First-principles data

tetragonal B2Cu2O6Sr (I-42m), at a temperature of 300 K
functional: r2SCAN
isochoric volumetric heat capacity: 2.26 MJ/(m³ K)

monoclinic AgAlP2S6 (C2)
functional: r²SCAN and r²SCAN+rVV10
refractive index for light polarized at θ = 1° from z and φ = 0° from x: 2.061
refractive index n_a (E ∥ a): 2.642
refractive index n_b (E ∥ b): 2.645

tetragonal Al2PSb (P-4m2)
functional: r²SCAN+rVV10 and r²SCAN
remark: signs depend on the cell's orientation
piezoelectric tensor component e15: -0.07 C m⁻²
piezoelectric tensor component e31: -0.06 C m⁻²

rhombohedral GeInTe3 (R-3)
functional: r²SCAN+rVV10 shifted to the HSE06 gap
n(0): 3.45
high-frequency relative permittivity: 11.9
optical constant n at 589 nm: 4.25
static electronic birefringence: 0.385
birefringence (λ = 589 nm): 0.817
direct optical absorption onset E_onset at 1 μm⁻¹: 1.47 eV

tetragonal Cu3Hf2Pd (P4mm)
functional: r2SCAN
volume-normalized absorption cross section of a small nanosphere in water (400–700 nm): 12 μm²/μm³
volume-normalized absorption cross section of a small nanosphere in water (700–1350 nm): 5.7 μm²/μm³

monoclinic GaPt2Sn(100) (P21/m), top layer Ga, then Sn
functional: r2SCAN
E_vac − E_F: 4.66 eV

a-ZrSiO4, vanadium replacing zirconium, averaged over sites, E_F = E_VBM, chemical potentials from bcc V and ω-Zr
functional: r2SCAN
remark: the same calculation in HSE06 failed its lab check; a learned potential made the glass
formation energy in charge state +1: 2.14 eV
formation energy in charge state 0: 3.68 eV
formation energy in charge state -1: 6.37 eV
formation energy in charge state -2: 10.51 eV

RhPb on β-Ga2O3(100)
functional: r2SCAN
interfacial energy γ: 1.31 J/m^2

monoclinic B4FeMn2Re (Pm)
functional: PET-OMat-S (machine-learned potential)
E_f: -0.39 eV per atom

EuF2 (Fm-3m)
functional: PBEsol+U
remark: on the crystal relaxed again in that
high-frequency relative permittivity: 2.50
lab value: electronic permittivity 2.42 (fluorite, 80 K)

tetragonal AlCu4Si3Sr2 (P-4m2)
functional: r2SCAN
CIELAB lightness L*: 76
CIE a*: 0.00
CIELAB yellow-blue coordinate b*: 14
C* value in CIELAB color space: 14

monoclinic AlO7ScSi2 (C2)
functional: MACE-MPA-0 (machine-learned potential)
atomic volume: 10.8 Å3/atom

tetragonal Ag2CaP2 (I4/mmm)
functional: r2SCAN
EFG V_zz (Ca): 0.06 ×10²¹ V/m²
quadrupole asymmetry parameter for calcium: 0.00
abs(C_Q) for Ca: 0.061 MHz
highest Ca NQR frequency: 0.013 MHz
EFG V_zz (Ag): -2.11 ×10²¹ V/m²
quadrupole asymmetry parameter for silver: 0.00

Sr4TiN4 (P-1)
functional: r2SCAN
modulus of elasticity in shear: 34.8 GPa
modulus of elasticity in tension: 91.0 GPa
Poisson's ratio (μ): 0.31
density ρ: 4.56 g/cm3
bulk modulus (K): 78.2 GPa
universal anisotropy index (5G_V/G_R + K_V/K_R − 6): 1.3

Ca4Pt3Au (P4/mmm), (101) surface, ending in PtAu over 2 Ca
functional: r2SCAN
E_vac − E_F: 4.16 eV

hexagonal PbSe2Ta (P-6m2)
functional: r2SCAN
volume-normalized absorption cross section of a small nanosphere in water (400–700 nm): 17 μm²/μm³
volume-normalized absorption cross section of a small nanosphere in water (700–1350 nm): 8.5 μm²/μm³

a-SiCaON (21.8 at.% Si, 21 at.% Ca, 42.3 at.% O and 14.9 at.% N)
functional: r²SCAN+rVV10
remark: a learned potential made the glass; this method failed its lab check; its conductivities tend to be low
harmonic (Allen-Feldman) thermal conductivity at 100 K: 0.460 W/(m·K)
harmonic (Allen-Feldman) thermal conductivity at 150 K: 0.628 W/(m·K)
harmonic (Allen-Feldman) thermal conductivity at 200 K: 0.735 W/(m·K)
harmonic (Allen-Feldman) thermal conductivity at 250 K: 0.808 W/(m·K)
harmonic (Allen-Feldman) thermal conductivity at 400 K: 0.926 W/(m·K)
harmonic (Allen-Feldman) thermal conductivity at 500 K: 0.966 W/(m·K)

rhombohedral CaP2Sn2 (R-3m)
functional: r²SCAN+rVV10
atomic volume: 24.2 Å3/atom

Mg5Pt10Si16 (F-43m)
functional: r2SCAN
CIELAB lightness L*: 73
CIE a*: 1
CIELAB yellow-blue coordinate b*: -4
C* value in CIELAB color space: 4

YInO3/SrSn0.25Ti0.75O3 heterojunction, strained to PrScO3 (001)
functional: a dielectric-dependent hybrid + SOC
valence-band offset (YInO3 minus SrSn0.25Ti0.75O3): 0.086 eV
theoretical E_g(YInO3): 4.770 eV
theoretical E_g(SrSn0.25Ti0.75O3): 3.712 eV

GaP(110)/SnO2(110)
functional: r²SCAN+rVV10 with HSE06 band edges
valence-band offset (GaP minus SnO2): 2.48 eV
conduction-band offset (GaP minus SnO2): 1.84 eV

FeCo2 (P4/mmm)
functional: r2SCAN
CIELAB lightness L*: 76
CIE a*: 3
CIELAB yellow-blue coordinate b*: -1
C* value in CIELAB color space: 3

orthorhombic Be4N4Th (Cmmm)
functional: r2SCAN
magnetic moment per atom: 0.00 μB/atom

rhombohedral BiGaMg2O6 (R3)
functional: r2SCAN
high-frequency relative permittivity: 4.60
ionic permittivity: 8.50
real part of the refractive index: 2.14
linear birefringence: 0.017
below-bandgap Fresnel reflectance: 0.132
electronic polarizability volume: 14.2 Å³ per formula unit

monoclinic O4SiSr2, 2p3/2 core orbital of silicon
functional: HSE06
VBM-referenced binding energy (BE): 97.92 eV

tetragonal BaLa2N6Ta2 (I4/mmm)
functional: r2SCAN
K_0: 135 GPa

MnSb3 (Im-3)
functional: r2SCAN
magnetic moment per atom: 0.00 μB/atom

cubic MoTa3 (Fm-3m)
functional: PBEsol
intrinsic resistivity at 300 K: 9.6 μΩ-cm

MnIn12 (Im-3)
functional: r2SCAN
E_f: 0.00 eV per atom

CaNi2Si (Pmmn)
functional: HSE06
theoretical band-gap energy: 0.00 eV

orthorhombic Sb2Se3, aluminum replacing antimony (Al_Sb), 4c site (0.25, 0.25, 0.44)
functional: r²SCAN+rVV10 with HSE06 band edges
remark: further charges may be stable; The perfect crystal gains by a distortion that a defect or a carrier set off in another calculation, so it is probably unstable at 0 K, and these numbers are for the undistorted form
trap level E_t − E_v (−1/0): 0.86 eV
trap depth E_c − E_t (−1/0): 0.03 eV
trap level E_t − E_v (−2/−1): 0.86 eV
trap depth E_c − E_t (−2/−1): 0.03 eV

tetragonal BiS4Sc8 (I4/m)
functional: r2SCAN
real part of the dielectric constant at a wavelength of 633 nm: -2.1
imaginary part of the dielectric constant at a wavelength of 633 nm: 15